DFT results

- hexagonal NbReSi [P-62m]: r²SCAN resistivity–mean free path product along the worst axis 27.1 ×10⁻¹⁶ Ω m²